r2SCAN+rVV10 run on La2CoSe [Cmcm] finished: lanthanum 5d occupation number per atom = 2.2, occupied La 5d band center relative to the Fermi level = -2.24 eV, lanthanum 4f occupation number per atom = 0.2, occupied La 4f band center relative to the Fermi level = -1.94 eV, cobalt 3d occupation number per atom = 7.8, occupied Co 3d band center relative to the Fermi level = -2.03 eV
r2SCAN run on CsKNaH₃ [P2₁/m] finished: effective mass mn* for electrons 4° away from the c axis = 0.51 m₀, electron mass parallel to the b-axis = 0.63 m₀, effective electron mass at 4° to the a* axis = 0.79 m₀
r2SCAN run on La8Ga2Al [C2/m] finished: density of states at the Fermi level = 0.79 per eV per atom
r2SCAN+rVV10 run on PtSn₂(111) grown on ScAl₃(110) finished: work of separation = 1.95 J/m^2, shortest nearest-neighbor distance across the interface = 2.58 Å, work function of PtSn₂ minus that of ScAl₃ = 0.75 eV